Calculated properties

r²SCAN predicts that HfTi2Fe3 in P4/mmm has an energy above the convex hull of 54 meV/atom, a cohesive energy of 5.12 eV/atom, a N(E_F) of 0.22 per eV per atom, a bare Sommerfeld coefficient of 3.18 mJ/(mol K²), a volumetric mass density of 8.98 g/cm3 and a ΔH_f (incl. SOC) of -0.168 eV/atom.